At the r²SCAN with hybrid band edges level, amorphous Si₀.₆Y₀.₄O₁.₅₄N₀.₁₇ in contact with 4H-SiC (remark: a learned potential made the glass) shows a hole barrier of 2.092 eV.
According to r²SCAN, the Zn_Au defect (next to 5 Au and 6 Cu) in Au₆Cu₅ (Immm, orthorhombic) (sublattice concentration 1/18) has a substitution energy of -0.2 eV.
According to rMS-RPBEl, CaAgTeCl (R-3m) has a mean electron mass of 0.30 electron masses.
At the r²SCAN level, Fe₃NiP₈ (P2/m, monoclinic) shows a nearest neighbours (Fe–P) of 2.20 Å, a nearest neighbours (P–P) of 2.23 Å and a nearest neighbours (Ni–P) of 2.28 Å.
According to r²SCAN, Fe₁₉Ge₁₂ (C2, monoclinic) has a magnetisation of 1.30 T and a spin polarisation at Fermi level of -35 %.
According to r²SCAN, YbCd₂P₂ (P3̄m1, trigonal) has a volume of 22 Å³ per atom.
At the r²SCAN with HSE06 band edges level, the Li_Zn defect in ZnSn₂O₅ (Cmcm, orthorhombic) shows a unpaired electrons (charge +1) of 0.00, a unpaired electrons (charge 0) of 1 and a unpaired electrons (charge -1) of 0.00.
According to r²SCAN+rVV10, glassy (Hf₀.₈₄Ti₀.₁₆)O₂ (remark: a learned potential made the glass) has a density of 8.73 g/cm³.
According to r²SCAN, MgGa₂SiN₄ (I4̄2m, tetragonal) has a lattice thermal conductivity in its best direction at 300 K by the Boltzmann equation in r2SCAN of 88.98 W/(m K).
According to GGA-PBEsol, Pd₂Ag₂Al (I4/mmm, tetragonal) has a bulk modulus of 148 GPa.
At the r²SCAN level, TaNi₃S₄ (P4̄3m, cubic) shows a site moments (Ni) of 0.82 μB and a site moments (S) of 0.11 μB.
According to r²SCAN, Ti₄MoFe₃ (P4/mmm, tetragonal) has a mean interband ε2 from 800 to 2500 nm of 32.
According to r²SCAN+rVV10, Ba₄SnTeBr₂ (P2/m, monoclinic) has an electrons per atom (filled shells, Te 5s) of 1.9, a band centre from the Fermi level (filled shells, Te 5s) of -11.37 eV, an electrons per atom (filled shells, Te 5p) of 5.4, a band centre from the Fermi level (filled shells, Te 5p) of -3.10 eV, an electrons per atom (filled shells, Br 4p) of 5.8 and a band centre from the Fermi level (filled shells, Br 4p) of -5.47 eV.
At the r²SCAN+rVV10 shifted to the HSE06 gap level, C₄H₃Cl₂NS (P2₁/c, monoclinic) shows an onset of direct absorption at 1 per μm of 4.11 eV, a calculated onset above band gap of 0.00 eV, an onset of direct absorption at 10 per μm of 4.20 eV, a direct absorption at 589 nm of 0.00 per μm and an efficiency of an ideal solar cell 0.5 μm thick by direct absorption of 0.0 %.
At the MACE-MPA-0 (machine-learned potential) level, Hf₂FePd₉ (P3̄m1, trigonal) (remark: not the ground state) shows a shear modulus (Hill average) of 82.77 GPa, a Young's modulus (Hill average) of 215.6 GPa, a highest zone-centre vibration of the computed cell of 210.9 cm⁻¹, an energy of mixing from FePd3 and HfPd3 in the Pm-3m structure of -3.875 meV/atom, a Poisson's ratio (Hill average) of 0.302 and a longitudinal speed of sound in a polycrystal of 4.941 km/s.
According to PBE0, the S_Br defect in HfCl₂Br₂ (P2/c, monoclinic) (sublattice concentration 1/12) (remark: doubtful) has a calculated widest gap near the Fermi level of 2.686 eV.
At the r²SCAN+rVV10 level, C16H24Br2O8 (P-1) shows a mean electron mass of 7.80 electron masses.
According to r²SCAN, PdSn4 on ZnO(0001) has an interface energy of 0.95 J/m².
At the r²SCAN level, the Mössbauer signal from 119Sn nuclei in SnGeP₂ (Ima2, orthorhombic) shows an isomer shift against CaSnO3 or SnO2 (Sn) of 2.22 mm/s, a quadrupole splitting (Sn) of 0.27 mm/s, a field gradient Vzz (Sn) of -3.22 ×10²¹ V/m² and a field gradient's asymmetry (Sn) of 0.19.
According to r²SCAN, WPt₆Au (P4/mmm, tetragonal) has a reflectance (450 nm) of 68 %, a reflectance (550 nm) of 70 %, a reflectance (633 nm) of 70 % and a reflectance (650 nm) of 71 %.
At the r²SCAN+rVV10 level, NpBr₄F (I4/m, tetragonal) shows an electron mass (in the ab plane) of 9.5 m_e and an electron mass (along c) of 20 m_e.
According to HSE, C₄H₂KN₅O₆ (P2₁/c, monoclinic) has a calculated least direct gap of 2.88 eV and a calculated band gap with spin-orbit coupling of 2.86 eV.
At the r²SCAN shifted to the HSE06 gap level, BaGeRuO₆ (P312, trigonal) shows a refractive index at 589 nm (across c) of 2.61 and a refractive index at 589 nm (along c) of 2.27.
At the r²SCAN level, ScNb₄Cu (P4/mmm, tetragonal) (keeping the ScZr₄Cu lattice) shows a mean distance to the nearest neighbour of 2.963 Å and a mean distance from the Nb site to its first shell of neighbours of 3.138 Å.